DFT results

crystal  space group  system  functional  work function [eV]
RbAg₂Au₃  P6/mmm, No. 191  (101̄0) surface plane, alternate slab termination  r²SCAN  2.90
Co3Ge4Si3  Im-3m  (100) surface, no spin  r²SCAN  4.81
Sc₃CoC₄  Immm, No. 71  (001) surface plane, terminated by Sc over 2 C  r²SCAN  1.99
MoIr7  Fm-3m  (110) surface  r²SCAN  4.94